Simulation summary

At the r2SCAN level, the Ni-Cu compound Ni2Cu [Immm] shows a shortest Ni–Ni distance of 2.46 Å and a first-neighbor distance r(Ni–Cu) of 2.47 Å.
According to r2SCAN+rVV10, As2Br2Cd3Hg [Pmma] has a first-neighbor distance r(Hg–As) of 2.51 Å, a first-neighbor distance r(Cd–As) of 2.54 Å and a first-neighbor distance r(Cd–Br) of 2.77 Å.
At the r2SCAN level, the La-Ag-Ga compound LaAg3Ga [Cmcm] shows a first-neighbor distance r(Ag–Ga) of 2.58 Å and a first-neighbor distance r(La–Ag) of 3.23 Å.
At the r2SCAN+rVV10 level, CsGdTe2 [R-3m] shows a first-neighbor distance r(Gd–Te) of 3.13 Å and a first-neighbor distance r(Cs–Te) of 3.78 Å.
According to r2SCAN, LiCu2VSe4 (lithium copper vanadium selenide) [P-42m] has a first-neighbor distance r(V–Se) of 2.33 Å, a first-neighbor distance r(Cu–Se) of 2.39 Å and a first-neighbor distance r(Li–Se) of 2.55 Å.
At the r2SCAN+U+rVV10 level, CoC2O4·2H2O [C2/c] shows a first-neighbor distance r(H–O) of 0.98 Å, a first-neighbor distance r(C–O) of 1.25 Å and a first-neighbor distance r(Co–O) of 2.08 Å.
According to r2SCAN, the Pr-Mg compound PrMg12 [I4/mmm] has a shortest Mg–Mg distance of 2.95 Å and a first-neighbor distance r(Pr–Mg) of 3.62 Å.
According to r2SCAN+rVV10, Ba2ZnSb2 (barium zinc antimonide) [Ibam] has a first-neighbor distance r(Zn–Sb) of 2.77 Å and a first-neighbor distance r(Ba–Zn) of 3.37 Å.
At the r2SCAN level, zeolite SSZ-24 (SiO2) [P6/mcc] shows a first-neighbor distance r(Si–O) of 1.60 Å.
At the r2SCAN+rVV10 level, Na3NpSn2Se6 (sodium neptunium tin selenide) [C2/m] shows a first-neighbor distance r(Np–Se) of 2.82 Å, a first-neighbor distance r(Sn–Se) of 2.91 Å and a first-neighbor distance r(Na–Se) of 2.99 Å.
According to r2SCAN, Ag2Al3Hf2IrZr [Amm2] has a first-neighbor distance r(Ag–Al) of 2.60 Å, a first-neighbor distance r(Ir–Al) of 2.61 Å, a first-neighbor distance r(Hf–Ir) of 2.70 Å and a first-neighbor distance r(Zr–Ir) of 2.75 Å.
At the r2SCAN level, Zn4BeS5 [I-4m2] shows a first-neighbor distance r(Be–S) of 2.17 Å and a first-neighbor distance r(Zn–S) of 2.32 Å.
According to r2SCAN+rVV10, KSSeY [R3m] has a first-neighbor distance r(Y–S) of 2.77 Å, a first-neighbor distance r(Y–Se) of 2.86 Å and a first-neighbor distance r(K–S) of 3.19 Å.
At the r2SCAN level, RbPa(BO3)2 [C2/c] shows a first-neighbor distance r(B–O) of 1.37 Å, a first-neighbor distance r(Pa–O) of 2.16 Å and a first-neighbor distance r(Rb–O) of 2.84 Å.
According to r2SCAN+U, CsFeBP2O8(OH) [P21/c] has a first-neighbor distance r(H–O) of 0.96 Å, a first-neighbor distance r(B–O) of 1.46 Å, a first-neighbor distance r(P–O) of 1.51 Å, a first-neighbor distance r(Fe–O) of 1.94 Å and a first-neighbor distance r(Cs–O) of 3.08 Å.
According to r2SCAN, GdGe2NaO6 [C2/c] has a first-neighbor distance r(Ge–O) of 1.72 Å, a first-neighbor distance r(Gd–O) of 2.20 Å and a first-neighbor distance r(Na–O) of 2.41 Å.
According to r2SCAN+rVV10, C15H11NO [P-1] has a first-neighbor distance r(H–N) of 1.04 Å, a first-neighbor distance r(C–H) of 1.08 Å, a first-neighbor distance r(C–O) of 1.24 Å and a shortest C–C distance of 1.36 Å.
According to r2SCAN, the Mg-Ta-Pt compound MgTaPt6 [P4/mmm] has a shortest Pt–Pt distance of 2.76 Å, a first-neighbor distance r(Ta–Pt) of 2.76 Å and a first-neighbor distance r(Mg–Pt) of 2.80 Å.
According to r2SCAN, the Sr-Mn-Al compound SrMn2Al9 [P6/mmm] has a first-neighbor distance r(Mn–Al) of 2.34 Å and a first-neighbor distance r(Sr–Al) of 3.57 Å.
At the r2SCAN+rVV10 level, the In-Sn-Bi compound In8SnBi6 [R-3] shows a first-neighbor distance r(In–Bi) of 3.10 Å and a first-neighbor distance r(Sn–Bi) of 3.17 Å.
According to r2SCAN, Ga2O7RaSb2 [R32] has a first-neighbor distance r(Ga–O) of 1.79 Å, a first-neighbor distance r(Sb–O) of 1.96 Å and a first-neighbor distance r(Ra–O) of 2.86 Å.
According to r2SCAN, Ca3RuO6 (calcium ruthenium oxide) [P21/c] has a first-neighbor distance r(Ru–O) of 1.92 Å and a first-neighbor distance r(Ca–O) of 2.26 Å.
According to r2SCAN, Er2O4SSi [Cmce] has a first-neighbor distance r(Si–O) of 1.62 Å, a first-neighbor distance r(Er–O) of 2.22 Å and a first-neighbor distance r(Er–S) of 2.72 Å.
According to r2SCAN+rVV10, Cl4I2K2Te [I4/m] has a first-neighbor distance r(Te–Cl) of 2.55 Å, a first-neighbor distance r(Te–I) of 2.94 Å and a first-neighbor distance r(K–Cl) of 3.27 Å.